Task: estimate the DFT-r2SCAN result for ScZrN in P-6m2.
Answer: real permittivity ε′ at 633 nm 2.8 and ε″(633 nm) 18

Task: estimate the DFT-r2SCAN result for CaF12Hg4 in I4/mmm.
Answer: real permittivity ε′ at 633 nm 1.4 and ε″(633 nm) 0.39

Task: estimate the DFT-r2SCAN result for TiFeIr4Zn2 in P4/mmm.
Answer: real permittivity ε′ at 633 nm 15 and ε″(633 nm) 31

Q: What does DFT-r2SCAN give for Co7Nb in Fm-3m?
A: The real permittivity ε′ at 633 nm is -7.0 and the ε″(633 nm) is 34.

Task: estimate the DFT-r2SCAN result for BaGeSi in Pmmm.
Answer: real permittivity ε′ at 633 nm 7.4 and ε″(633 nm) 10

Task: estimate the DFT-r2SCAN result for Co4GaZr in F-43m.
Answer: real permittivity ε′ at 633 nm -0.86 and ε″(633 nm) 33

Q: What does DFT-r2SCAN give for Ga3Pt2Sr4 in C2/m?
A: The real permittivity ε′ at 633 nm is -8.0 and the ε″(633 nm) is 13.

Task: estimate the r2SCAN+rVV10 result for EuGeKS4 in P2_1.
Answer: real permittivity ε′ at 633 nm 4.3 and ε″(633 nm) 0.78

Task: estimate the DFT-r2SCAN result for CuSn2Sr in Cmcm.
Answer: real permittivity ε′ at 633 nm 2.0 and ε″(633 nm) 16

Q: What does DFT-r2SCAN give for AlGe3Pd4Sr2 in P-4m2?
A: The real permittivity ε′ at 633 nm is -12 and the ε″(633 nm) is 13.

Q: What does DFT-r2SCAN give for AlFe2Si in Fm-3m?
A: The real permittivity ε′ at 633 nm is 8.5 and the ε″(633 nm) is 17.

Q: What does DFT-r2SCAN give for AgCuHgS4Sn in I-4?
A: The real permittivity ε′ at 633 nm is 6.4 and the ε″(633 nm) is 5.3.